DFT results

Q: What does r²SCAN give for bytízite (Cu₃SbSe₃) (remark: without LO-TO splitting)?
A: The top optical phonon is 223 cm-1.